Computed values

formula & symmetry & method & result \\
\hline
tetragonal HoMn9Ge2 & I41/amd & PBE & unit-cell volume 625.9 Å³; number of formula units Z 4; volume per atom 13.04 Å³ \\
tetragonal CaScSe2 & P4/mmm & r²SCAN & conventional cell volume 91.51 Å³; number of formula units Z 1 \\
monoclinic TaNbCN & P21/m & PBEsol & cell volume V 86.73 Å³; number of atoms in the cell 8 \\
IrPdSi & P4/nmm & LDA & conventional cell volume 82.59 Å³; number of atoms in the cell 6; volume per atom 13.76 Å³ \\